compound; space group; case; theory; γ_surf [J/m2]
Eu5 H1 Sn3 (101); I4/mcm, #140; terminated by a half-occupied layer of Eu, with a half-occupied layer of SnH, a half-occupied layer of Eu, Sn and Eu beneath; r2SCAN; 0.82